r2SCAN+U run on Ca₂CoO₇Si₂ (P4̄2₁m, #113) finished: unit cell volume (Z = 2) = 307.0 Å³
Stillinger-Weber (force field) run on HgZn4S5 (R3m) finished: conventional cell volume (hexagonal axes) = 624.0 Å³, number of atoms in the cell = 30
r2SCAN+D3(BJ) run on Ag₂RaS₄Si (I4̄2m, #121) finished: cell volume (16 atoms) = 372.9 Å³
HSE06 hybrid DFT run on N₃WY (C2/c, #15) finished: unit cell volume = 609.9 Å³, number of formula units Z = 8, volume per atom = 15.25 Å³
DFT (PBEsol) run on Au3Ge2 (P-1) finished: cell volume (Z = 2) = 184.3 Å³, volume per atom = 18.43 Å³
DFT (PBEsol) run on AlAsIn₃Sb₃ (R3m, #160) finished: unit cell volume (hexagonal axes) = 756.9 Å³, number of formula units Z = 3
r2SCAN meta-GGA run on IrY₂ (Pnnm, #58) finished: conventional cell volume = 155.9 Å³, number of formula units Z = 2
HSE06 hybrid DFT run on CdCu₂Se₂SiTe₂ (C2, #5) finished: volume of the unit cell (16 atoms) = 405.6 Å³
DFT (PBEsol) run on TiNbSi4 (C2/m) finished: unit cell volume (Z = 4) = 343.2 Å³
PET-OMat-S (machine-learned potential) run on Cd₂Hg₂SeTe₃ (Pmm2, #25) finished: unit-cell volume = 280.0 Å³, number of atoms in the cell = 8
DFT (PBE) run on AsGa₁₀P₈Sb (Pm, #6) finished: volume of the conventional unit cell = 439.7 Å³, number of formula units Z = 1
optB88-vdW run on AuInO2 (P63/mmc) finished: unit cell volume = 123.3 Å³, number of atoms in the cell = 8, volume per atom = 15.42 Å³